Ga2 Mg1 S2 Se2 (R-3m, no. 166), selenium on the sulfur site by r²SCAN+rVV10 with HSE06 band edges → (+/0) level relative to the valence band maximum 0.39 eV, donor ionization energy (+/0) 1.99 eV
Ba1 Mg2 P2 (P-3m1, no. 164), hydrogen in an interstitial position by r²SCAN+rVV10 with HSE06 band edges → (+/-) level relative to the valence band maximum 1.03 eV, (+/-) level's depth below the conduction band minimum 0.76 eV
hafnon (HfSiO<sub>4</sub>), pair made of a titanium-on-hafnium substitution and a fluorine-on-oxygen substitution by r²SCAN (remark: some electrons of F_O–Ti_Hf(-4) may be the host's own) → (3-/4-) level relative to the valence band maximum 6.05 eV
o-HfO<sub>2</sub> (Pca2<sub>1</sub>, no. 29), pair made of hydrogen in an interstitial position and a magnesium-on-hafnium substitution by HSE06 (remark: the host may rearrange around Mg_Hf–H_i(+1)) → (+/-) level relative to the valence band maximum 1.04 eV, (+/-) level's depth below the conduction band minimum 5.05 eV